{"compound": "triclinic manganese hydrazinium sulfate", "space_group": "#2", "method": "r2SCAN+U+rVV10", "field gradient Vzz (Mn) [×10²¹ V/m²]": -2.87, "field gradient's asymmetry (Mn)": 0.55, "quadrupole coupling size (Mn) [MHz]": 22.9, "highest NQR line (Mn) [MHz]": 6.54, "field gradient Vzz (S) [×10²¹ V/m²]": -0.53, "field gradient's asymmetry (S)": 0.73}
{"compound": "monoclinic SeSn6Te5", "space_group": "#12", "method": "r2SCAN+rVV10", "field gradient Vzz (Se) [×10²¹ V/m²]": 0.60, "field gradient's asymmetry (Se)": 0.11}
{"compound": "LaSn2Ge", "space_group": "P4/mmm", "method": "r²SCAN", "field gradient Vzz (Ge) [×10²¹ V/m²]": 13.5, "field gradient's asymmetry (Ge)": 0.00, "quadrupole coupling size (Ge) [MHz]": 64.1, "highest NQR line (Ge) [MHz]": 10.7}
{"compound": "tetragonal CCoInNi2", "space_group": "#123", "method": "r²SCAN", "field gradient Vzz (C) [×10²¹ V/m²]": -0.50, "field gradient's asymmetry (C)": 0.00}
{"compound": "tetragonal NbPtV2", "space_group": "#131", "method": "r²SCAN", "field gradient Vzz (Nb) [×10²¹ V/m²]": 12.0, "field gradient's asymmetry (Nb)": 0.01, "quadrupole coupling size (Nb) [MHz]": 92.5, "highest NQR line (Nb) [MHz]": 15.4, "field gradient Vzz (V) [×10²¹ V/m²]": 1.31, "field gradient's asymmetry (V)": 0.49}
{"compound": "orthorhombic B2Ga2Mn5", "space_group": "#64", "method": "r²SCAN", "field gradient Vzz (Ga) [×10²¹ V/m²]": -7.10, "field gradient's asymmetry (Ga)": 1, "quadrupole coupling size (Ga) [MHz]": 29.4, "highest NQR line (Ga) [MHz]": 16.9, "field gradient Vzz (B) [×10²¹ V/m²]": 0.12, "field gradient's asymmetry (B)": 0.53}
{"compound": "orthorhombic At3FrLi2", "space_group": "#63", "method": "r2SCAN+rVV10", "field gradient Vzz (Fr) [×10²¹ V/m²]": 5.58, "field gradient's asymmetry (Fr)": 0.67, "field gradient Vzz (Li) [×10²¹ V/m²]": -0.045, "field gradient's asymmetry (Li)": 0.81, "quadrupole coupling size (Li) [MHz]": 0.044, "highest NQR line (Li) [MHz]": 0.024}
{"compound": "LaZn2Al2", "space_group": "I4/mmm", "method": "r²SCAN", "field gradient Vzz (La) [×10²¹ V/m²]": 6.21, "field gradient's asymmetry (La)": 0.00, "quadrupole coupling size (La) [MHz]": 30.9, "highest NQR line (La) [MHz]": 6.63, "field gradient Vzz (Zn) [×10²¹ V/m²]": 0.11, "field gradient's asymmetry (Zn)": 0.00}
{"compound": "orthorhombic Al4O10Sr3Zn", "space_group": "#29", "method": "r²SCAN", "field gradient Vzz (Zn) [×10²¹ V/m²]": -4.63, "field gradient's asymmetry (Zn)": 0.87, "quadrupole coupling size (Zn) [MHz]": 13.7, "highest NQR line (Zn) [MHz]": 3.69}
{"compound": "monoclinic C13H15ClN2O6", "space_group": "#4", "method": "r2SCAN+rVV10", "field gradient Vzz (Cl) [×10²¹ V/m²]": 36.6, "field gradient's asymmetry (Cl)": 0.14, "quadrupole coupling size (Cl) [MHz]": 72.4, "highest NQR line (Cl) [MHz]": 36.3}
{"compound": "La3Mg3IrPd2", "space_group": "P-62m", "method": "r²SCAN", "field gradient Vzz (La) [×10²¹ V/m²]": 3.26, "quadrupole coupling size (La) [MHz]": 16.2, "highest NQR line (La) [MHz]": 3.47, "field gradient Vzz (Mg) [×10²¹ V/m²]": 1.05, "field gradient's asymmetry (Mg)": 0.14}
{"compound": "alpha-sodium vanadyl phosphate", "method": "r2SCAN+U", "field gradient Vzz (Na) [×10²¹ V/m²]": 1.40, "field gradient's asymmetry (Na)": 0.48, "quadrupole coupling size (Na) [MHz]": 3.53, "highest NQR line (Na) [MHz]": 1.83, "field gradient Vzz (V) [×10²¹ V/m²]": 1.04, "field gradient's asymmetry (V)": 0.68}
{"compound": "rhombohedral Mn2Ni15Y2", "space_group": "#166", "method": "r²SCAN", "field gradient Vzz (Y) [×10²¹ V/m²]": 4.04, "field gradient's asymmetry (Y)": 0.00, "field gradient Vzz (Mn) [×10²¹ V/m²]": 4.15, "field gradient's asymmetry (Mn)": 0.00, "quadrupole coupling size (Mn) [MHz]": 33.1, "highest NQR line (Mn) [MHz]": 9.94}
{"compound": "cubic AgF6Mg2Tl", "space_group": "#225", "method": "r²SCAN", "field gradient Vzz (Tl) [×10²¹ V/m²]": 0.00, "field gradient Vzz (Ag) [×10²¹ V/m²]": 0.00, "field gradient Vzz (Mg) [×10²¹ V/m²]": 0.00, "field gradient Vzz (F) [×10²¹ V/m²]": 3.53, "field gradient's asymmetry (F)": 0.77}
{"compound": "HfZrMn4", "space_group": "P63mc", "method": "r²SCAN", "field gradient Vzz (Hf) [×10²¹ V/m²]": -3.73, "field gradient's asymmetry (Hf)": 0.01, "quadrupole coupling size (Hf) [MHz]": 304, "highest NQR line (Hf) [MHz]": 65.1, "field gradient Vzz (Zr) [×10²¹ V/m²]": -1.87, "field gradient's asymmetry (Zr)": 0.20}
{"compound": "monoclinic Cl3INa4", "space_group": "#13", "method": "r2SCAN+rVV10", "field gradient Vzz (I) [×10²¹ V/m²]": -3.19, "field gradient's asymmetry (I)": 0.99, "quadrupole coupling size (I) [MHz]": 53.0, "highest NQR line (I) [MHz]": 14.0}
{"compound": "orthorhombic CaGa3Mg", "space_group": "#63", "method": "r²SCAN", "field gradient Vzz (Ca) [×10²¹ V/m²]": -0.28, "field gradient's asymmetry (Ca)": 0.88, "quadrupole coupling size (Ca) [MHz]": 0.274, "highest NQR line (Ca) [MHz]": 0.054, "field gradient Vzz (Mg) [×10²¹ V/m²]": -1.39, "field gradient's asymmetry (Mg)": 0.36}
{"compound": "hexagonal B4MgTi", "space_group": "#191", "method": "r²SCAN", "field gradient Vzz (Mg) [×10²¹ V/m²]": 0.11, "field gradient's asymmetry (Mg)": 0.00, "quadrupole coupling size (Mg) [MHz]": 0.549, "highest NQR line (Mg) [MHz]": 0.165, "field gradient Vzz (Ti) [×10²¹ V/m²]": 2.65, "field gradient's asymmetry (Ti)": 0.00}
{"compound": "trigonal CoF6PbZn", "space_group": "#163", "method": "r2SCAN+U", "field gradient Vzz (Pb) [×10²¹ V/m²]": -5.54, "field gradient's asymmetry (Pb)": 0.00, "field gradient Vzz (Zn) [×10²¹ V/m²]": 1.14, "field gradient's asymmetry (Zn)": 0.00, "quadrupole coupling size (Zn) [MHz]": 3.35, "highest NQR line (Zn) [MHz]": 1.01}
{"compound": "Y2NpO6", "space_group": "P42/mnm", "method": "r2SCAN+U", "field gradient Vzz (Y) [×10²¹ V/m²]": 6.76, "field gradient's asymmetry (Y)": 0.42}
{"compound": "monoclinic Ba5Ga2Zn5", "space_group": "#12", "method": "r²SCAN", "field gradient Vzz (Ga) [×10²¹ V/m²]": -4.53, "field gradient's asymmetry (Ga)": 0.46, "quadrupole coupling size (Ga) [MHz]": 18.7, "highest NQR line (Ga) [MHz]": 9.69}
{"compound": "Ca2NiIrSb2", "space_group": "Ibam", "method": "r²SCAN", "field gradient Vzz (Ca) [×10²¹ V/m²]": -1.38, "field gradient's asymmetry (Ca)": 0.36, "quadrupole coupling size (Ca) [MHz]": 1.36, "highest NQR line (Ca) [MHz]": 0.288, "field gradient Vzz (Ni) [×10²¹ V/m²]": 4.00, "field gradient's asymmetry (Ni)": 0.44}
{"compound": "monoclinic AuRh2Te3Y6", "space_group": "#12", "method": "r2SCAN+rVV10", "field gradient Vzz (Rh) [×10²¹ V/m²]": 2.86, "field gradient's asymmetry (Rh)": 0.12}
{"compound": "η-Hf3N2", "space_group": "R-3m", "method": "r²SCAN", "field gradient Vzz (N) [×10²¹ V/m²]": -0.54, "field gradient's asymmetry (N)": 0.00, "quadrupole coupling size (N) [MHz]": 0.265, "highest NQR line (N) [MHz]": 0.199}